According to DFT (r2SCAN), Sn2Ga5In4 [#10] has a cell volume V (Z = 1) of 262.5 Å³.